Ca3Cu7Ga2 (C2/m) was studied in r2SCAN+rVV10, where its density of states N(E) averaged over approximately EF ± 0.4 eV equals 0.444 states/eV per atom.
A neutral tantalum monovacancy (V(Ta)) in Pt2S3Se3Ta (P3m1, no. 156) (simulation box of 36 atoms) was studied in r2SCAN+D3(BJ), where its density of states N(E) averaged over approximately EF ± 0.4 eV equals 0.244 states/eV per atom.